orthorhombic Ag₂MgFeF₇(013) (Imma, No. 74), outermost layer 2 F, subsurface F and, on the other side, outermost layer 2 F, subsurface 2 F and AgMg₂Fe
functional: r2SCAN+U
mean surface energy: 0.57 J/m²
filled surface states above valence top: 0.56 eV
empty surface states below conduction bottom: 0.24 eV
mean tensile surface stress averaged over directions: 0.6 N/m

tetragonal BeCdSi₂P₄(110) (I-4, No. 82), outermost layer P, subsurface BeSi and, on the other side, outermost layer CdSiP₂, subsurface P
functional: DFT (r2SCAN)
mean surface energy: 0.92 J/m²
empty surface states below conduction bottom: 0.70 eV
mean tensile surface stress averaged over directions: 0.9 N/m

cubic ordered W₀.₈₇₅Mo₀.₁₂₅(110) (Im-3m, No. 229), outermost layer W₃Mo, subsurface 4 W and, on the other side, outermost layer 4 W, subsurface W₃Mo
functional: DFT (r2SCAN)
mean surface energy: 3.47 J/m²
mean tensile surface stress averaged over directions: 4.2 N/m

rhombohedral Sr₅Al₉(10-11) (R-3m, No. 166), outermost layer Sr, subsurface Al and, on the other side, outermost layer Sr, subsurface Sr and Al
functional: DFT (r2SCAN)
mean surface energy: 0.76 J/m²
mean tensile surface stress averaged over directions: 0.6 N/m

tetragonal NdRhSi₃(001) (I4mm, No. 107), outermost layer Nd, subsurface Si and, on the other side, outermost layer Rh, subsurface 2 Si
functional: DFT (r2SCAN)
mean surface energy: 1.71 J/m²
mean tensile surface stress averaged over directions: 0.9 N/m

orthorhombic La₆Sn₂Si(011) (Amm2, No. 38), outermost layer Sn, subsurface La and, on the other side, outermost layer La, subsurface Si
functional: DFT (r2SCAN)
mean surface energy: 0.90 J/m²
mean tensile surface stress averaged over directions: 0.0 N/m

K3O(NO2) (I4cm), (110) surface, ending in K over K2O2 and, on the other side, ending in O over K2O2N2
functional: DFT (r2SCAN)
mean surface energy: 0.27 J/m²
mean tensile surface stress averaged over directions: 0.3 N/m

rhombohedral Zr₆CO(10-11) (R32, No. 155), outermost layer Zr, subsurface C, Zr, Zr and Zr and, on the other side, outermost layer Zr, subsurface O
functional: DFT (r2SCAN)
mean surface energy: 1.95 J/m²
mean tensile surface stress averaged over directions: 1.8 N/m

antiperovskite Sr₃SnO(111), outermost layer Sr₃Sn, subsurface O and, on the other side, outermost layer O, subsurface Sr₃Sn
functional: r2SCAN+rVV10
mean surface energy: 1.19 J/m²
mean tensile surface stress averaged over directions: -0.3 N/m

orthorhombic TbCoC₂(011) (Amm2, No. 38), outermost layer Tb, subsurface C and, on the other side, outermost layer Co, subsurface C
functional: DFT (r2SCAN)
mean surface energy: 2.39 J/m²
mean tensile surface stress averaged over directions: 1.2 N/m

rhombohedral Ta₆Fe₇(01-12) (R-3m, No. 166), outermost layer Fe, subsurface Ta, Fe and Ta₂Fe₂ and, on the other side, outermost layer Ta, subsurface Fe and Ta₂Fe₂
functional: DFT (r2SCAN)
mean surface energy: 2.98 J/m²
mean tensile surface stress averaged over directions: 2.5 N/m

rhombohedral CaVO₃(01-12) (R-3c, No. 167), outermost layer CaO, subsurface O and, on the other side, outermost layer O, subsurface V
functional: DFT (r2SCAN)
mean surface energy: 1.22 J/m²
mean tensile surface stress averaged over directions: 1.2 N/m

cubic Y₆Zn₂₃(110) (Fm-3m, No. 225), outermost layer 2 Zn, subsurface 2 Y and, on the other side, outermost layer Y₂Zn₁₁, subsurface 2 Zn
functional: DFT (r2SCAN)
mean surface energy: 1.27 J/m²
mean tensile surface stress averaged over directions: 1.4 N/m

orthorhombic AgGaTeS(011) (I2₁2₁2₁, No. 24), outermost layer Ag, subsurface Te and, on the other side, outermost layer S, subsurface Ga
functional: r2SCAN+rVV10
mean surface energy: 0.41 J/m²
mean tensile surface stress averaged over directions: 0.2 N/m

Ti2V2C3 (C2/m), (100) surface, ending in C over Ti and, on the other side, ending in Ti over V
functional: DFT (r2SCAN)
mean surface energy: 3.56 J/m²
mean tensile surface stress averaged over directions: -1.0 N/m

cubic Mn₃AuN(100) (Pm-3m, No. 221), outermost layer MnAu, subsurface Mn₂N and, on the other side, outermost layer Mn₂N, subsurface MnAu
functional: DFT (r2SCAN)
mean surface energy: 1.51 J/m²
mean tensile surface stress averaged over directions: 1.2 N/m

Sr2Pt3AuSi4 (P-4m2), (001) surface, ending in half a plane of Sr over Pt and, on the other side, ending in half a plane of Sr over Si
functional: DFT (r2SCAN)
mean surface energy: 1.21 J/m²
mean tensile surface stress averaged over directions: 0.0 N/m

tetragonal LaCr₂Si₂C(001) (P4/mmm, No. 123), outermost layer La, subsurface Si and, on the other side, outermost layer Si, subsurface Cr₂C
functional: DFT (r2SCAN)
mean surface energy: 1.53 J/m²
mean tensile surface stress averaged over directions: 1.4 N/m

BaCa14Mg (Amm2), (011) surface, ending in 4 Ca over BaCa3 and, on the other side, ending in Ca3Mg over 4 Ca
functional: DFT (r2SCAN)
mean surface energy: 0.50 J/m²
mean tensile surface stress averaged over directions: 0.0 N/m

tetragonal NiRh₄Al₃(100) (P4/mmm, No. 123), outermost layer Rh₂Al₂, subsurface NiRh₂Al and, on the other side, outermost layer NiRh₂Al, subsurface Rh₂Al₂
functional: DFT (r2SCAN)
mean surface energy: 2.17 J/m²
mean tensile surface stress averaged over directions: 3.2 N/m

monoclinic Ag₂HgSiTeS₃(110) (Cm, No. 8), outermost layer half a plane of Hg, subsurface Te and, on the other side, outermost layer half a plane of Hg, subsurface S
functional: r2SCAN+rVV10
mean surface energy: 0.42 J/m²
mean tensile surface stress averaged over directions: 0.2 N/m

Ta3WIr4 (Pmmm), (001) surface, ending in TaIr over WIr and, on the other side, ending in TaIr over TaIr and WIr
functional: DFT (r2SCAN)
mean surface energy: 3.19 J/m²
mean tensile surface stress averaged over directions: 4.8 N/m

tetragonal Sc₅NiCu₄(001) (P4/mmm, No. 123), outermost layer Sc, subsurface Ni and, on the other side, outermost layer Cu, subsurface Sc, Cu, Sc and Cu
functional: DFT (r2SCAN)
mean surface energy: 1.65 J/m²
mean tensile surface stress averaged over directions: 1.1 N/m

CaTiO3 (Cmcm), (001) surface, ending in Ca2O2 over O and, on the other side, ending in O over Ti2O2
functional: DFT (r2SCAN)
mean surface energy: 1.25 J/m²
filled surface states above valence top: 0.88 eV
mean tensile surface stress averaged over directions: 0.8 N/m

tetragonal BaPdSn₃(001) (I4mm, No. 107), outermost layer half a plane of Ba, subsurface Sn and, on the other side, outermost layer half a plane of Ba, subsurface Pd
functional: DFT (r2SCAN)
mean surface energy: 0.79 J/m²
mean tensile surface stress averaged over directions: 0.0 N/m

orthorhombic YZn₃(100) (Pnma, No. 62), outermost layer half a plane of Zn, subsurface Zn and Zn and, on the other side, outermost layer half a plane of Zn, subsurface YZn
functional: DFT (r2SCAN)
mean surface energy: 1.36 J/m²
mean tensile surface stress averaged over directions: 0.5 N/m

GdTl3 (Pm-3m), (100) surface, ending in GdTl over 2 Tl and, on the other side, ending in 2 Tl over GdTl
functional: DFT (r2SCAN)
mean surface energy: 0.70 J/m²
mean tensile surface stress averaged over directions: 1.5 N/m

hexagonal Ba₅Ga₂Al₃Sn(10-11) (P-6m2, No. 187), outermost layer Ba, subsurface half a plane of Ba and GaAl₂Sn and, on the other side, outermost layer half a plane of Ba, subsurface Al
functional: DFT (r2SCAN)
mean surface energy: 0.67 J/m²
mean tensile surface stress averaged over directions: 0.8 N/m

hexagonal Y₆FeSb₂(0001) (P-62m, No. 189), outermost layer Y₃Sb₂, subsurface Y₃Fe and, on the other side, outermost layer Y₃Fe, subsurface Y₃Sb₂
functional: r2SCAN+rVV10
mean surface energy: 1.27 J/m²
mean tensile surface stress averaged over directions: 1.1 N/m

hexagonal LiYGa₄(10-11) (P-6m2, No. 187), outermost layer Li, subsurface Ga and, on the other side, outermost layer Ga, subsurface YGa
functional: DFT (r2SCAN)
mean surface energy: 1.11 J/m²
mean tensile surface stress averaged over directions: 1.0 N/m

tetragonal NbGa₂Al(001) (I-4m2, No. 119), outermost layer NbGa, subsurface GaAl and, on the other side, outermost layer GaAl, subsurface NbGa
functional: DFT (r2SCAN)
mean surface energy: 1.76 J/m²
mean tensile surface stress averaged over directions: 2.7 N/m

cubic PrRh₃C(100) (Pm-3m, No. 221), outermost layer Rh₂C, subsurface PrRh and, on the other side, outermost layer PrRh, subsurface Rh₂C
functional: DFT (r2SCAN)
mean surface energy: 1.66 J/m²
mean tensile surface stress averaged over directions: 3.8 N/m